formula, symmetry, case, functional, remark, result, experiment
lithium beryllium silicide (Li2BeSi), "F-43m, no. 216", -, B3PW91, -, calculated band gap 1.2 eV, -
Cu5SiSb, P4/mmm, -, r²SCAN, -, G 45.1 GPa; Young's modulus E 121 GPa; Poisson's coefficient ν 0.34; density 7.88 g cm⁻³; bulk modulus 124 GPa; universal anisotropy 0.71, -
silver rhodium fluoride (AgRhF6), "Fm-3m, no. 225", -, r²SCAN, -, mean Bader atomic volume of silver 17.6 Å^3; mean Bader atomic volume of rhodium 9.9 Å^3; mean Bader atomic volume of fluorine 15.6 Å^3, -
rock-salt NbC, -, -, BEEF-vdW, -, orientation-averaged shear modulus G 203 GPa; isotropic modulus of elasticity E 497 GPa; Poisson's ratio (polycrystalline average) 0.222; elastic stiffness coefficient c11 658 GPa; elastic stiffness coefficient c12 117 GPa; elastic stiffness coefficient c13 117 GPa, "shear modulus 200 GPa (cubic, 293 K), Young's modulus 580 GPa, Poisson's ratio 0.22 (cubic, 293 K), C11 620 GPa (rock salt, single crystal), C12 200 GPa (rock salt, single crystal)"
In2AlP2Sb, "P3m1, no. 156", on the lattice of In2GaP2Sb, PET-OMat-S (machine-learned potential), without LO-TO splitting, highest optical phonon frequency at Γ 325 cm^-1, -
BaSi on top of AlAs(110), -, -, r²SCAN, -, interfacial energy σ -0.21 J m-2, -
LaFeCN, "P4/nmm, no. 129", at 15 GPa, LDA, -, DOS within ~0.2 eV of EF 0.380 states/eV per atom, -
rhombohedral Sr2NI(10-14)/hexagonal SrAs(10-10) heterointerface, -, -, r²SCAN+rVV10 with HSE06 band edges, -, valence band offset of the film with respect to the substrate -1.17 eV; conduction band offset of the film with respect to the substrate 1.06 eV, -